DFT results

Q: What does r2SCAN with HSE06 band edges give for a copper-on-nickel antisite (Cu_Ni) in CuNiSbS3 [P212121, #19] (in the growth environment that most promotes this defect) (remark: further charges may be stable)?
A: The formation energy E_f of the defect with charge 0 for a Fermi level at the top of the valence band is 0.41 eV and the formation energy E_f of the defect with charge -1 for a Fermi level at the top of the valence band is 1.41 eV.

Task: estimate the r2SCAN meta-GGA result for BaInIrO6 [P312, #149].
Answer: Ba 5p electron count per atom (filled states) 5.9, centroid of the occupied Ba 5p PDOS (E_F = 0) -10.88 eV, In 5s electron count per atom (filled states) 0.5, centroid of the occupied In 5s PDOS (E_F = 0) -4.88 eV, In 5p electron count per atom (filled states) 0.6 and centroid of the occupied In 5p PDOS (E_F = 0) -3.78 eV

Task: estimate the r2SCAN meta-GGA result for La5Pt2O12 [C2/m, #12].
Answer: d ln M/d ln V 0.05 and K 136 GPa

Q: What does r2SCAN meta-GGA give for Ti2Ni4ZnAl [P-3m1]?
A: The bulk modulus B is 169 GPa.

Q: What does r2SCAN with HSE06 band edges give for chromium at the magnesium position (Cr_Mg) in MgZnSeS [R3m, #160]?
A: The number of unpaired spins in charge state +1 is 3, the number of unpaired spins in charge state 0 is 4 and the number of unpaired spins in charge state -1 is 5.

Task: estimate the r2SCAN meta-GGA result for Sc4Pt3Au [R-3m].
Answer: wavelength of the reflectance dip 440 nm and reflectance at the dip 17 %

Q: What does r2SCAN+rVV10 give for monolayer WSSe (Se side down) on Mo(111)?
A: The energy per unit area to separate the interface into unrelaxed slabs is 1.101 J/m2, the interfacial spacing is 2.288 Å, the WF of the contact is 4.076 eV and the shift of the vacuum level caused by the 2D overlayer is 0.645 eV.

Task: estimate the r2SCAN shifted to the HSE06 gap result for SrPa(BO3)2 [R-3, #148].
Answer: ordinary refractive index at 589 nm 1.76 and refractive index for 589 nm light polarised parallel to the c-axis 1.69

Task: estimate the r2SCAN meta-GGA result for Y2NiPt3Ge4 [P-4m2, #115] (remark: metallic, and in good metals electrons carry most of the heat).
Answer: B/G ratio 5.11, longitudinal wave speed c_L 4.14 km/s, shear-wave speed c_s 1.63 km/s, average speed of sound 1.85 km/s, Debye temperature θ_D 210 K and glass limit of κ_lat 0.60 W/(m·K)

Task: estimate the r2SCAN+U+rVV10 result for LiTlFeBr4 [I-4].
Answer: shortest Fe–Br distance 2.50 Å, shortest Li–Br distance 2.50 Å and shortest Tl–Br distance 3.29 Å

Q: What does r2SCAN+SOC give for TiVGe [P4/nmm, #129] (shear strain of +1.2% between the [001] and [110] directions)?
A: The average DOS within approximately ±0.2 eV of the Fermi level is 0.527 states/eV per atom, the elastic strain energy is 0.627 meV per atom and the tangential stress is 1.121 GPa.

Q: What does HSE06 hybrid DFT give for CeThN3H [P3m1, #156]?
A: The computed band gap is 2.2 eV.

Q: What does HSE06 hybrid DFT give for Cs2AuBr4 [P4/mmm, #123]?
A: The computed smallest direct band-gap energy E_g,dir is 1.45 eV and the computed band-gap energy (incl. SOC) is 1.39 eV.

Q: What does r2SCAN meta-GGA give for Na3PdCr2S6 [C2/m, #12]?
A: The a-axis hole mass m_h,a is 1.1 m₀, the m_h* (∥ b) is 1.3 m₀ and the m_h* (⊥ ab plane) is 12 m₀.

Task: estimate the r2SCAN meta-GGA result for chopinite Mg3(PO4)2 [P21/c].
Answer: shortest P–O distance 1.53 Å and shortest Mg–O distance 2.00 Å

Q: What does r2SCAN meta-GGA give for CaScGa3 [Cmcm, #63]?
A: The unscreened plasma energy of the conduction electrons is 3.53 eV, the lowest of the three principal unscreened plasma energies is 2.24 eV, the ħω of the lowest plasmon is 13.86 eV, the −Re(ε)/Im(ε) at a wavelength of 633 nm is 0.00, the solar absorptivity of the opaque material is 45 % and the visible light transmittance of a 10 nm film is 30 %.

Task: estimate the HSE06 hybrid DFT result for a random alloy of MgTe0.979O0.021 [P63mc].
Answer: computed band gap 2.7 eV

Task: estimate the r2SCAN+U result for Co3B7O13I [R3c, #161].
Answer: Co 3d electron count per atom (filled states) 7.2, mean energy of the filled cobalt 3d states measured from the valence band edge -2.65 eV, B 2p electron count per atom (filled states) 1.1, mean energy of the filled boron 2p states measured from the valence band edge -6.07 eV, O 2p electron count per atom (filled states) 5.0 and mean energy of the filled oxygen 2p states measured from the valence band edge -3.89 eV

Task: estimate the HSE06 + spin-orbit coupling result for Zn0.875Mg0.125S0.4375Se0.5625/Ge on a (110) GaAs substrate.
Answer: valence-band edge of Zn0.875Mg0.125S0.4375Se0.5625 above that of Ge -1.810 eV, computed energy gap of Zn0.875Mg0.125S0.4375Se0.5625 2.596 eV and computed energy gap of Ge 0.711 eV

Task: estimate the r2SCAN meta-GGA result for Sc2Ti4Si3N3 [C2/c, #15].
Answer: reflectance at 450 nm 46 %, reflectance at 550 nm 51 %, reflectance at 633 nm 52 % and reflectance at 650 nm 52 %

Q: What does HSE06 + spin-orbit coupling give for electrons in the conduction band of calcium indium sulfide [Cccm, #66]?
A: The maximum power factor per unit relaxation time (PF/τ) for Seebeck magnitudes ≥ 100 μV/K at room temperature is 13 ×10¹⁰ W/(m K² s).

Task: estimate the PBEsol on HSE06 bands + spin-orbit coupling result for HfSnS4 [P-3m1, #164].
Answer: basal-plane hole mobility at room temperature 17.37 cm2/V·s and hole mobility at room temperature averaged over directions in the strained plane 17.37 cm2/V·s

Q: What does HSE06 hybrid DFT give for 1T-tin diselenide (remark: doubtful: it includes the strain energy of another functional's geometry)?
A: The relative energy vs. the I4/mcm polymorph is -189.2 meV per atom.

Task: estimate the r2SCAN+rVV10 result for R-3m RbHoSe2(0001) on P63mc CdSe(10-10).
Answer: work per unit area to separate the interface into two free surfaces 0.29 J/m2, shortest nearest-neighbour distance across the interface 3.62 Å and dipole potential step across the interface -2.54 eV